Calculated properties

Within LDA, MgMn6Sn5Ge (space group P6mm) (remark: another spin order may be lower) is found to have a total spin moment per formula unit of 14.39 μB.